Calculated properties

## hexagonal HfZrCSb (P-6m2)
r2SCAN meta-GGA results
absolute value of the nuclear quadrupole coupling constant of zirconium: 9.46 MHz
highest NQR transition frequency for Zr: 2.84 MHz
principal component of the electric field gradient at the carbon site: 0.09 ×10²¹ V/m²
asymmetry parameter of the electric field gradient at C: 0.00